Calculated properties

Ti4Pd5Al (Pmmm); r2SCAN; elastic constant (C44): 76.3 GPa; elastic constant (C55): 25.2 GPa; elastic constant (C66): 84.5 GPa
Sc7Au2S2 (Imm2); r2SCAN; elastic constant (C44): 35.7 GPa; elastic constant (C55): 51.4 GPa; elastic constant (C66): 62.0 GPa